Calculated properties

## Cr3NbV2N6 (P3m1, No. 156)
PET-OMat-S (machine-learned potential) results
conventional cell volume (12 atoms): 109.5 Å³

## SrAu2Zn2 (P4/nmm, No. 129)
r2SCAN results
conventional cell volume (Z = 2): 212.5 Å³

## LaNi2Pt3 (Cmmm)
optB88-vdW results
conventional cell volume: 207.3 Å³
number of formula units Z: 2

## Zn2HgSnS4 (Pmm2)
HSE06 results
conventional cell volume: 155.9 Å³
number of formula units Z: 1